First-principles data

| Crystal | Symmetry | Method | E above hull [meV per atom] | E$_{coh}$ [eV per atom] | Density of states at the Fermi energy [per eV per atom] | Band value of the electronic specific heat coefficient [mJ/(mol K²)] | Calculated density [g cm⁻³] | Formation energy E$_f$ calculated with spin–orbit coupling (SOC) [eV per atom] |
|---|---|---|---|---|---|---|---|---|
| ScZrNi2Sb2 | I-42d | DFT-r2SCAN | 4 | 4.87 | 0.40 | 5.70 | 7.30 | -0.850 |
| Pt$_2$B | Pnma, orthorhombic | DFT-r2SCAN | 70 | 6.07 | 0.31 | 2.19 | 16.53 | -0.175 |